Simulation summary

compound, space group, functional, result
Si3C2, Imm2, DFT-LDA, conventional cell volume (Z = 4) 233.5 Å³
magnesium orthogermanate (Mg2GeO4), "Fddd, orthorhombic", DFT (PBEsol), unit cell volume 622.2 Å³; number of atoms in the cell 56; volume per atom 11.11 Å³
BaSr3Sb2O, "I4mm, tetragonal", SevenNet-l3i5 (machine-learned potential), cell volume V (Z = 2) 454.5 Å³
Y2MgNiO6, "P2_1/c, monoclinic", r2SCAN meta-GGA, volume of the unit cell 213.0 Å³; number of formula units Z 2
MgCd4S5, "I-4, tetragonal", PET-MAD-S 1.6 (machine-learned potential), cell volume 495.4 Å³; number of formula units Z 2; volume per atom 24.77 Å³
Li2USnSe4, "P2/m, monoclinic", r2SCAN meta-GGA, unit cell volume (Z = 1) 194.8 Å³; volume per atom 24.35 Å³
fcc silver, -, EAM (force field), unit cell volume (4 atoms) 68.40 Å³; volume per atom 17.10 Å³
HfTaONSe2, P21, r2SCAN+rVV10, unit-cell volume (12 atoms) 187.8 Å³
B2 CaCd, "Pm-3m, cubic", PET-OMat-S (machine-learned potential), unit-cell volume (2 atoms) 57.11 Å³
CaInI3, "Cmcm, orthorhombic", DFT-LDA, volume of the conventional unit cell (20 atoms) 725.0 Å³
Ir3P2, "P-4m2, tetragonal", DFT (PBEsol), unit cell volume (5 atoms) 71.06 Å³
CrPtGa, "Cm, monoclinic", r2SCAN meta-GGA, cell volume V (12 atoms) 175.1 Å³
D03 LaMg3, -, r2SCAN meta-GGA, cell volume V (Z = 4) 419.8 Å³
RbHgCl3, "C2/m, monoclinic", r2SCAN+rVV10, cell volume V (20 atoms) 607.8 Å³
C22H26Cd2N8O18, "P-1, triclinic", r2SCAN+rVV10, unit cell volume 745.6 Å³; number of atoms in the cell 76
Mo3PtNi2, "Cmmm, orthorhombic", DFT (PBEsol), unit-cell volume (12 atoms) 162.3 Å³
C17H15FO3S, "P-1, triclinic", r2SCAN+rVV10, unit cell volume (74 atoms) 709.7 Å³
Mn3Pd, Pm-3m, DFT (PBEsol), conventional cell volume 45.74 Å³; number of formula units Z 1
Be3Zn3S4Se2, "Cm, monoclinic", SevenNet-0 (machine-learned potential), unit cell volume (24 atoms) 441.2 Å³; volume per atom 18.38 Å³
Cr2Tl, "I4/mmm, tetragonal", optB86b-vdW, unit cell volume 89.45 Å³; number of formula units Z 2
α-lead(II) oxide, -, rev-vdW-DF2, cell volume 81.93 Å³; number of formula units Z 2
In2Al2PAs3, "R3m, rhombohedral", DFT-LDA, unit-cell volume (hexagonal axes) 587.6 Å³; number of formula units Z 3
Ta2RuCN2, "Pm, monoclinic", MS-PBEl, volume of the conventional unit cell (Z = 1) 68.63 Å³; volume per atom 11.44 Å³
Sr2Ni4GeSb3, "P-4m2, tetragonal", r2SCAN meta-GGA, unit-cell volume 197.4 Å³; number of atoms in the cell 10; volume per atom 19.74 Å³
manganese aluminum (MnAl), "I4_1/amd, tetragonal", r2SCAN meta-GGA, unit cell volume 111.4 Å³; number of atoms in the cell 8; volume per atom 13.93 Å³
simple cubic silicon, -, PET-OMat-S (machine-learned potential), unit-cell volume 16.13 Å³; number of atoms in the cell 1; volume per atom 16.13 Å³
dizirconium silicide (Zr2Si), "P4/nmm, tetragonal", DFT (PBEsol), cell volume V (6 atoms) 114.3 Å³; volume per atom 19.06 Å³
NaAgPtH4, I-4m2, r2SCAN meta-GGA, unit cell volume 162.2 Å³; number of atoms in the cell 14; volume per atom 11.59 Å³
ScPd6PbGe, P-6, DFT (PBEsol), unit cell volume 145.1 Å³; number of formula units Z 1
Cd3GeS4, "R3m, rhombohedral", r2SCAN meta-GGA, "volume of the conventional unit cell (hexagonal axes, Z = 3) 493.4 Å³; volume per atom 20.56 Å³"
Ba3Sc2As2O5, "C2/m, monoclinic", r2SCAN meta-GGA, conventional cell volume (Z = 4) 934.1 Å³
BaLaAs, Fmmm, r2SCAN meta-GGA, unit cell volume (Z = 8) 806.5 Å³